With optB86b-vdW, we obtain for tellurium hexafluoride [R-3] a total magnetic moment of 0.00 μB per formula unit.